Calculated properties

Calculations on MgAuIn [F-43m] (compare: mixture) with PBEsol against the same mixture yield a PBEsol energy relative to the mixture of competing phases of -8 meV atom⁻¹.